crystal; symmetry; method; net spin moment [μB per atom]
Cs3 F6 Mo1; P-31m, trigonal; DFT-PBE; 0.30
Be1 Co1 Ir1 Ti1; F-43m, cubic; DFT-r2SCAN; 0.00